Within PBE+D3(BJ), tetragonal SrSbSe2F (space group No. 129) is found to have a unit-cell volume of 236.7 Å³, a number of formula units Z of 2 and a volume per atom of 23.67 Å³.